DFT results

triclinic C11H12ClN3O (space group P-1, triclinic) | r2SCAN+rVV10 | electrons per atom (filled shells, N 2p): 3.4 | band centre from the valence band top (filled shells, N 2p): -5.10 eV | electrons per atom (filled shells, Cl 3p): 5.7 | band centre from the valence band top (filled shells, Cl 3p): -0.98 eV
In2B2PAs3 (space group Cm) | PET-OMat-S (machine-learned potential) | volume: 20.1 Å³/atom